* Tl2ZnZrS4 [No. 12]: PBE conventional cell volume (Z = 2) 380.5 Å³
* YCd2 [No. 191]: PBE unit cell volume 74.26 Å³, number of formula units Z 1
* Li2ZnSnS4 [Pc]: r2SCAN+rVV10 unit-cell volume (16 atoms) 337.4 Å³
* YSc6AlN8 [Fm-3m]: PBE unit cell volume 739.4 Å³, number of atoms in the cell 64, volume per atom 11.55 Å³